Calculated properties

Hf2TiPtN (P4/mmm) by r2SCAN → net magnetic moment 0.00 μB/formula unit
MgHfTa2O6 (P1) by PBE → net magnetic moment 0.00 μB/formula unit
Sr2CoMoO6 (P21/c) by r2SCAN+U → net magnetic moment 0.00 μB/formula unit
NaZn3AlS5 (P212121) by r2SCAN+rVV10 → net magnetic moment 0.00 μB/formula unit
KCuTe3 (P21/m) by r2SCAN+rVV10 → net magnetic moment 0.00 μB/formula unit
YFe5 (P6/mmm) by LDA → net magnetic moment 8.37 μB/formula unit
UGa3 (Pm-3m) by r2SCAN → net magnetic moment 0.00 μB/formula unit
Li2ZrP2 (P-3m1) by r2SCAN+rVV10 → net magnetic moment 0.00 μB/formula unit
ZrNiAl (P-62m) by r2SCAN+rVV10 → net magnetic moment 0.00 μB/formula unit
CuTe2 (Pa-3) by rev-vdW-DF2 → net magnetic moment 0.00 μB/formula unit
IrCoZn2 (P4/mmm) by WC (remark: another spin order may be lower) → net magnetic moment 1.0 μB/formula unit
Ti2PoO6 (Pnma) by HSE06 → net magnetic moment 0.00 μB/formula unit
PbGe2Se3 (Ama2) by r2SCAN+rVV10 → net magnetic moment 0.00 μB/formula unit
WPd4 (R-3m) by r2SCAN → net magnetic moment 0.00 μB/formula unit
K2NF7 (P-1) by r2SCAN → net magnetic moment 2.0 μB/formula unit
L10 PtCo (P4/mmm) by revTPSS (remark: not the ground state) → net magnetic moment 0.00 μB/formula unit
Zr2CrFe3 (R-3m) by SOGGA (remark: not the ground state) → net magnetic moment 1.77 μB/formula unit
Ta2Si (I4/mcm) by r2SCAN → net magnetic moment 0.00 μB/formula unit
Mn2Fe2Ni (Fmm2) by PBE (remark: another spin order may be lower) → net magnetic moment 7.04 μB/formula unit
RhPd8Zn2 (C2/m) by r2SCAN → net magnetic moment 1.63 μB/formula unit
ScInN2 (Pmc21) by HSE06 → net magnetic moment 0.00 μB/formula unit
TaNbO4I2 (Pm) by r2SCAN → net magnetic moment 0.00 μB/formula unit
Ca3Cu12NiSn16O48 (Fmm2) by HSE06 (remark: the magnetic order is undecided) → net magnetic moment 10.00 μB/formula unit
SrCdB2O5 (C2/c) by PBE0 → net magnetic moment 0.00 μB/formula unit